[r²SCAN] tetragonal YFe4As2 [P42/mnm]: electric field gradient V_zz at Y = 1.76 ×10²¹ V/m², EFG asymmetry parameter η at the Y site = 0.28, electric field gradient V_zz at Fe = 1.70 ×10²¹ V/m², EFG asymmetry parameter η at the Fe site = 0.15, electric field gradient V_zz at As = 4.27 ×10²¹ V/m², EFG asymmetry parameter η at the As site = 0.37
[r2SCAN+U] Mn5V(PO4)6 [P1]: electric field gradient V_zz at V = -10.6 ×10²¹ V/m², EFG asymmetry parameter η at the V site = 0.24, size of the V NMR quadrupolar coupling C_Q = 13.3 MHz, highest zero-field quadrupole resonance frequency of the V nuclei = 2.84 MHz
[r2SCAN+U+rVV10] trigonal CsAgFe2Br8 [P-3]: electric field gradient V_zz at Cs = 0.36 ×10²¹ V/m², EFG asymmetry parameter η at the Cs site = 0.05, size of the Cs NMR quadrupolar coupling C_Q = 0.030 MHz, highest zero-field quadrupole resonance frequency of the Cs nuclei = 0.006 MHz, electric field gradient V_zz at Ag = -0.62 ×10²¹ V/m², EFG asymmetry parameter η at the Ag site = 0.19
[r²SCAN] monoclinic Pb4ZnTiNb2O12 [Pm]: electric field gradient V_zz at Zn = 10.6 ×10²¹ V/m², EFG asymmetry parameter η at the Zn site = 0.37, size of the Zn NMR quadrupolar coupling C_Q = 31.4 MHz, highest zero-field quadrupole resonance frequency of the Zn nuclei = 9.18 MHz, electric field gradient V_zz at Ti = -2.12 ×10²¹ V/m², EFG asymmetry parameter η at the Ti site = 0.67
[r²SCAN] MAX-phase Ta2GaC: electric field gradient V_zz at Ta = 9.25 ×10²¹ V/m², EFG asymmetry parameter η at the Ta site = 0.00, size of the Ta NMR quadrupolar coupling C_Q = 709 MHz, highest zero-field quadrupole resonance frequency of the Ta nuclei = 152 MHz, electric field gradient V_zz at Ga = -12.8 ×10²¹ V/m², EFG asymmetry parameter η at the Ga site = 0.00
[r²SCAN] TiRhGa2 [Cmcm]: electric field gradient V_zz at Ga = 3.77 ×10²¹ V/m², EFG asymmetry parameter η at the Ga site = 0.38, size of the Ga NMR quadrupolar coupling C_Q = 15.6 MHz, highest zero-field quadrupole resonance frequency of the Ga nuclei = 7.97 MHz
[r²SCAN] monoclinic Tb3Si2S8I [C2/c]: electric field gradient V_zz at Si = -1.06 ×10²¹ V/m², EFG asymmetry parameter η at the Si site = 0.25, electric field gradient V_zz at I = -23.9 ×10²¹ V/m², EFG asymmetry parameter η at the I site = 0.16, size of the I NMR quadrupolar coupling C_Q = 398 MHz, highest zero-field quadrupole resonance frequency of the I nuclei = 119 MHz
[r²SCAN] monoclinic NaLiPuS3 [P21/m]: electric field gradient V_zz at Na = -0.24 ×10²¹ V/m², EFG asymmetry parameter η at the Na site = 0.97, size of the Na NMR quadrupolar coupling C_Q = 0.610 MHz, highest zero-field quadrupole resonance frequency of the Na nuclei = 0.349 MHz, electric field gradient V_zz at Li = 0.067 ×10²¹ V/m², EFG asymmetry parameter η at the Li site = 0.17
[r²SCAN] tetragonal Sc5Mg2Pt2In [P4/mbm]: electric field gradient V_zz at Mg = 0.57 ×10²¹ V/m², EFG asymmetry parameter η at the Mg site = 0.44, size of the Mg NMR quadrupolar coupling C_Q = 2.76 MHz, highest zero-field quadrupole resonance frequency of the Mg nuclei = 0.800 MHz, electric field gradient V_zz at In = 6.99 ×10²¹ V/m², EFG asymmetry parameter η at the In site = 0.00
[r²SCAN] monoclinic Cs2U2O7 [C2/m]: electric field gradient V_zz at Cs = 2.54 ×10²¹ V/m², EFG asymmetry parameter η at the Cs site = 0.39, size of the Cs NMR quadrupolar coupling C_Q = 0.211 MHz, highest zero-field quadrupole resonance frequency of the Cs nuclei = 0.044 MHz, electric field gradient V_zz at U = 58.8 ×10²¹ V/m², EFG asymmetry parameter η at the U site = 0.26
[r²SCAN] tetragonal CsTl(HF2)2 [I422]: electric field gradient V_zz at H = 0.79 ×10²¹ V/m², EFG asymmetry parameter η at the H site = 0.04, size of the H NMR quadrupolar coupling C_Q = 0.055 MHz, highest zero-field quadrupole resonance frequency of the H nuclei = 0.041 MHz, electric field gradient V_zz at F = 9.77 ×10²¹ V/m², EFG asymmetry parameter η at the F site = 0.29
[r2SCAN+rVV10] monoclinic Sr2(CN2)I2 [C2/m]: electric field gradient V_zz at Sr = 3.90 ×10²¹ V/m², EFG asymmetry parameter η at the Sr site = 0.62, size of the Sr NMR quadrupolar coupling C_Q = 28.7 MHz, highest zero-field quadrupole resonance frequency of the Sr nuclei = 4.63 MHz, electric field gradient V_zz at C = -4.21 ×10²¹ V/m², EFG asymmetry parameter η at the C site = 0.06